DFT results

With r2SCAN meta-GGA, we obtain for Ag₃Zn₄F₁₂ (Im3̄, #204) an energy above hull of 21 meV/atom, a cohesive energy of 3.39 eV/atom, a states at Fermi level of 0.77 per eV per atom, an unenhanced Sommerfeld coefficient of 34.4 mJ/(mol K²) and a density of 5.52 g/cm³.
With r2SCAN meta-GGA, we obtain for Y₄AgZn₃ (R3̄m, #166) an energy above hull of 4 meV/atom, a cohesive energy of 3.34 eV/atom, a states at Fermi level of 0.76 per eV per atom, an unenhanced Sommerfeld coefficient of 14.32 mJ/(mol K²) and a density of 5.97 g/cm³.
Calculations on RhAsO₄ (I4₁md, #109) with r2SCAN meta-GGA yield an isochoric heat capacity (50 K) of 9.0 J/(mol K), an isochoric heat capacity (100 K) of 36.0 J/(mol K), an isochoric heat capacity (200 K) of 78.6 J/(mol K), an isochoric heat capacity (298 K) of 105.0 J/(mol K), an isochoric heat capacity (600 K) of 135.0 J/(mol K) and an isochoric heat capacity (1000 K) of 144.0 J/(mol K).
Calculations on Ru₁₂Zn₂P₇ (P6̄, #174) with r2SCAN meta-GGA yield an energy above hull of 5 meV/atom, a cohesive energy of 5.36 eV/atom, a states at Fermi level of 0.34 per eV per atom, an unenhanced Sommerfeld coefficient of 16.8 mJ/(mol K²) and a density of 9.04 g/cm³.
With r2SCAN meta-GGA, we obtain for V5FeRu2 (I4/mmm) an energy above hull of 65 meV/atom, a cohesive energy of 5.33 eV/atom, a states at Fermi level of 0.78 per eV per atom, an unenhanced Sommerfeld coefficient of 14.80 mJ/(mol K²) and a density of 8.20 g/cm³.
Calculations on TiAg₃ (P6₃/mmc, #194) with PBEsol+DMFT yield an electronic heat capacity coefficient γ of 21.452 mJ/(mol K²).
With r2SCAN meta-GGA, we obtain for Nb3RuB7 (Cmcm) an energy above hull of 69 meV/atom, a cohesive energy of 6.88 eV/atom, a states at Fermi level of 0.24 per eV per atom, an unenhanced Sommerfeld coefficient of 6.4 mJ/(mol K²) and a density of 7.25 g/cm³.
With r2SCAN meta-GGA, we obtain for Sr₃Ga₅ (Cmcm, #63) an energy above hull of 33 meV/atom, a cohesive energy of 2.99 eV/atom, a states at Fermi level of 0.27 per eV per atom, an unenhanced Sommerfeld coefficient of 5.04 mJ/(mol K²) and a density of 5.04 g/cm³.
Calculations on BaPd₃Au₉ (C2/m, #12) with r2SCAN meta-GGA yield an energy above hull of 21 meV/atom, a cohesive energy of 3.75 eV/atom, a states at Fermi level of 0.33 per eV per atom, an unenhanced Sommerfeld coefficient of 10.0 mJ/(mol K²), a density of 14.98 g/cm³ and a formation energy with spin-orbit coupling of -0.268 eV/atom.
Calculations on Lu₂Co₂Pb (Cmmm, #65) with r2SCAN meta-GGA yield an energy above hull of 24 meV/atom, a cohesive energy of 4.53 eV/atom, a states at Fermi level of 0.26 per eV per atom, an unenhanced Sommerfeld coefficient of 3.00 mJ/(mol K²), a density of 11.11 g/cm³ and a formation energy with spin-orbit coupling of -0.357 eV/atom.
With r2SCAN meta-GGA, we obtain for Hf3Ti2Zn (Cmmm) an energy above hull of 89 meV/atom, a cohesive energy of 5.01 eV/atom, a states at Fermi level of 0.91 per eV per atom, an unenhanced Sommerfeld coefficient of 12.84 mJ/(mol K²), a density of 10.01 g/cm³ and a formation energy with spin-orbit coupling of -0.024 eV/atom.
With r2SCAN meta-GGA, we obtain for Y3Ru3InGa8 (Pm-3m) an energy above hull of 0.0 meV/atom, a cohesive energy of 4.39 eV/atom, a states at Fermi level of 0.34 per eV per atom, an unenhanced Sommerfeld coefficient of 12.0 mJ/(mol K²) and a density of 7.80 g/cm³.